Computed values

With r2SCAN+rVV10, we obtain for Sr3TaAs3O (Pnma) a bulk modulus B_0 of 50 GPa.

With r2SCAN+rVV10, we obtain for La4GeSbS2 (P2/m) a Ge-site V_zz of 0.89 ×10²¹ V/m², an electric field gradient asymmetry η at the germanium nucleus of 0.89, a Ge quadrupolar coupling constant C_Q (absolute value) of 4.22 MHz, a Ge NQR frequency ν_NQR (highest line) of 0.656 MHz, a Sb-site V_zz of 2.39 ×10²¹ V/m² and an electric field gradient asymmetry η at the antimony nucleus of 0.80.

Calculations on Cu2Al2Te3Se (C2) with r2SCAN and r2SCAN+rVV10 yield a largest linear electro-optic coefficient of 2.51 pm/V, a largest EO figure of merit n³r of 59.1 pm/V and a largest electro-optic n³r normalised to the permittivity along the field of 5.96 pm/V.

With r2SCAN, we obtain for La2HfO5 (Pnma) a heat capacity per unit mass at constant volume and 298 K of 0.305 J g⁻¹ K⁻¹.

With r2SCAN, we obtain for Ag2Au3Zn2 (C2/m) a theoretical electronic band gap E_g with SOC included of 0.00 eV.

Calculations on Cs4AcU3Se8 (R-3m) with r2SCAN+rVV10 yield a volume per atom of 35.3 Å3/atom.

With r2SCAN+SOC, we obtain for Ca2GeS3 (Immm) an intrinsic electrical conductivity divided by the relaxation time at 900 K of 0.00064 ×10¹⁸ per Ω m s.

Calculations on Ca5Cd4Sn (P4/mmm) with HSE06 yield a volume per atom of 28.5 Å3/atom.

Calculations on rocksalt RbI (Fm-3m) with r2SCANh yield a ΔH_f of -1.76 eV per atom. In the lab, it shows a formation enthalpy of -334 kJ/mol, or -1.73 eV/atom (cubic, 298 K).

With vdW-DF3-opt2, we obtain for Bi2PdB8N8 (R-3m) a mass density of 4.78 g/cm³, a decomposition energy (negative if stable) of 88 meV/atom and a total DOS at the Fermi energy of 0.07 per eV per atom.

Calculations on PuSe2IBr (P-1) with r2SCAN+rVV10 yield a conduction-band effective mass of 42.00 mₑ.

With r2SCAN, we obtain for MgGaON (Pca2_1) (remark: signs depend on the cell's orientation) a SHG coefficient d33 of -0.57 pm/V, a SHG coefficient d32 of -0.28 pm/V and a SHG coefficient d31 of -0.23 pm/V.